DFT results

crystal  space group  system  functional  remark  result
zinc-blende GaAs  F-43m  B on Ga's site next to Si on Ga's site  r2SCAN  -  binding energy (positive if they attract) (B_Ga(0) + Si_Ga(+1) → B_Ga–Si_Ga(+1)) -0.05 eV
alpha-quartz silica  -  V_O-C_Si associate  HSE06  C_Si–v_O(+2) may not be converged  binding energy (positive if they attract) (C_Si(0) + v_O(+2) → C_Si–v_O(+2)) 3.25 eV
cubic yttrium oxide  Ia-3  H_i-V_O associate  HSE06  -  binding energy (positive if they attract) (Fermi level at the host's own trapped hole's level) -0.49 eV; binding energy (positive if they attract) (Fermi level at the conduction band's bottom) -0.12 eV
wurtzite gallium nitride  P63mc  F_i-Mg_Ga associate  r2SCAN  Mg_Ga–F_i can rearrange into a lower defect; F_i can rearrange into a lower defect  binding energy (positive if they attract) (Mg_Ga(-1) + F_i(+1) → Mg_Ga–F_i(0)) 1.21 eV; binding energy (positive if they attract) (Mg_Ga(-1) + F_i(0) → Mg_Ga–F_i(-1)) 0.74 eV; binding energy (positive if they attract) (Mg_Ga(-1) + F_i(-1) → Mg_Ga–F_i(-2)) 0.03 eV
monoclinic zirconia  P21/c  Ta_Zr-Cl_O associate  HSE06  -  binding energy (positive if they attract) (Cl_O(+1) + Ta_Zr(+1) → Cl_O–Ta_Zr(+2)) -0.24 eV; binding energy (positive if they attract) (Cl_O(+1) + Ta_Zr(0) → Cl_O–Ta_Zr(+1)) 0.22 eV; binding energy (positive if they attract) (Cl_O(0) + Ta_Zr(0) → Cl_O–Ta_Zr(0)) 0.54 eV; binding energy (positive if they attract) (Cl_O(-1) + Ta_Zr(0) + e⁻ → Cl_O–Ta_Zr(-2)) 0.82 eV
β-Ga2O3  C2/m  Mg on Ga's site next to S on O's site  HSE06  -  binding energy (positive if they attract) (Mg_Ga(-1) + S_O(+2) → Mg_Ga–S_O(+1)) 0.88 eV; binding energy (positive if they attract) (Mg_Ga(-1) + S_O(0) → Mg_Ga–S_O(-1)) -0.09 eV
wurtzite zinc oxide  -  V_O-V_O associate  HSE06  v_O–v_O(+4) may not be converged  binding energy (positive if they attract) (Fermi level at the valence band's top) -1.50 eV
monoclinic HfO2  P21/c  F on O's site next to Ti on Hf's site  HSE06  -  binding energy (positive if they attract) (F_O(+1) + Ti_Hf(0) → F_O–Ti_Hf(+1)) 0.12 eV; binding energy (positive if they attract) (F_O(+1) + Ti_Hf(-1) → F_O–Ti_Hf(0)) 0.56 eV; binding energy (positive if they attract) (F_O(+1) + Ti_Hf(-2) → F_O–Ti_Hf(-1)) 0.95 eV
rutile GeO2  P42/mnm  N on O's site next to Si on Ge's site  r2SCAN  N_O–Si_Ge(+4) has rearranged away from the named sites; the host may rearrange around N_O(+4)  binding energy (positive if they attract) (N_O(+4) + Si_Ge(0) → N_O–Si_Ge(+4)) 1.61 eV
4H-SiC  P63mc  B on C's site next to Ga on Si's site  r2SCAN  -  binding energy (positive if they attract) (B_C(0) + Ga_Si(0) → B_C–Ga_Si(0)) 0.90 eV; binding energy (positive if they attract) (B_C(0) + Ga_Si(-1) → B_C–Ga_Si(-1)) 0.37 eV; binding energy (positive if they attract) (B_C(-1) + Ga_Si(-1) → B_C–Ga_Si(-2)) -0.82 eV
cuprite (cuprous oxide)  -  Zn_Cu-Mg_Cu associate  HSE06  the host may rearrange around Mg_Cu–Zn_Cu(+1)  binding energy (positive if they attract) (Mg_Cu(+1) + Zn_Cu(0) → Mg_Cu–Zn_Cu(+1)) 0.58 eV
alpha-Al2O3  R-3c  N on O's site next to interstitial H  HSE06  N_O–H_i(+4) may not be converged; the host may rearrange around N_O–H_i(+4); N_O(+4) may not be converged  binding energy (positive if they attract) (Fermi level at the valence band's top) -1.07 eV